First-principles data

With PBEsol, we obtain for LaFe4Al8 (I4/mmm, No. 139) a current weighted mean free path at 300 K of 4.6 nm and a size of the currents spin polarisation of 0.0 %.
Calculations on W2MnB2 (P4/mbm, No. 127) with PBEsol yield a current weighted mean free path at 300 K of 6.0 nm and a size of the currents spin polarisation of 0.0 %.
With PBEsol, we obtain for L12 Ni3Cu a current weighted mean free path at 300 K of 51 nm and a currents spin polarisation towards the majority of 72 %.